Simulation summary

When rhombohedral TiGeO₃ (R-3, no. 148) is calculated with HSE06 hybrid DFT, the theoretical least direct gap is 2.40 eV.
We ran DFT (PBEsol) on rhombohedral intermetallic Gd₂Rh₃Al (R-3m, no. 166) (at 5 GPa) and found that its lattice constant a is 5.514 Å, its lattice constant c is 11.57 Å, its density is 10.63 g/cm³, its mean distance to the nearest neighbour is 2.617 Å, its shortest distance from Rh to its first shell of neighbours is 2.500 Å and its longest distance from Rh to its first shell of neighbours is 3.134 Å.
We ran OFR2 on monoclinic HfTaW₂C₄ (hafnium tantalum tungsten carbide) (C2/m, no. 12) (-0.8% biaxial strain in the (001) plane) and found that its density of states within about 0.2 eV of the Fermi level is 0.212 states/eV per atom, its energy relative to the unstrained cell is 3.517 meV/atom and its mean in-plane stress, positive in tension is -5.943 GPa.
We ran r2SCAN meta-GGA on orthorhombic intermetallic La₆PdGa₃ (Pnnm, no. 58) and found that its states at the Fermi level is 0.82 per eV per atom.